Computed values

r2SCAN+rVV10 run on rhombohedral Rb3Ho3US8 (R-3m) finished: closest U–S contact distance = 2.72 Å, closest Ho–S contact distance = 2.73 Å, closest Rb–S contact distance = 3.32 Å